compound; symmetry; system; theory; remark; result
Hf₃TiAl₈; R3m; Nb substituting for Hf (Nb_Hf) (next to 12 Al, 1 Hf and 3 Ti), 1 of 12 replaced; TM; doubtful: it includes the strain energy of another functional's geometry; substitutional energy 0.5 eV
Pm-3m FeCo(110) on P-421m BaS3(100); -; -; r2SCAN+rVV10 with HSE06 band edges; this method failed a lab check: a barrier's change between two metals on one substrate; "n-SBH 2.06 eV; p-SBH 0.390 eV"
Ba2Cu2O5; Pna21; -; HSE06 hybrid DFT; -; "theoretical minimum direct energy gap 2.70 eV; bandgap calculated with spin–orbit coupling (SOC) 2.54 eV"
LiAcMn₂H₈; R3̄; -; r2SCAN meta-GGA; -; "m*_DOS (electrons) 1.5 m_0; CB effective density of states at 300 K 4.5e+19 cm^-3; gap to the next-higher conduction band in the same spin channel 0.00 eV; hole mass 3.6 m_0; DOS effective mass m*_DOS (holes) 6.0 m_0; hole effective density of states (Nv) at 300 K 3.6e+20 cm^-3"
Ti₂GeO₅; P2₁/c; -; r2SCAN+U+rVV10; -; V/N 12 A^3/atom
LaRhSbO6; P312; -; r2SCAN meta-GGA; -; "11 component of the elastic stiffness tensor in Voigt notation 251 GPa; 12 component of the elastic stiffness tensor in Voigt notation 133 GPa; 13 component of the elastic stiffness tensor in Voigt notation 102 GPa; 33 component of the elastic stiffness tensor in Voigt notation 169 GPa; 44 component of the elastic stiffness tensor in Voigt notation 57.2 GPa; 15 component of the elastic stiffness tensor in Voigt notation 20.2 GPa"
Cu2FeSnSe4; I-42m; (110) surface, ending in half a plane of Se over FeSnSe2, from the bulk band edges; HSE06 hybrid DFT; -; surface electron affinity (EA) 4.5 eV
LiBa₂CuAs₂; P6̄m2; -; r2SCAN+rVV10; -; CBM effective mass 0.64 m_0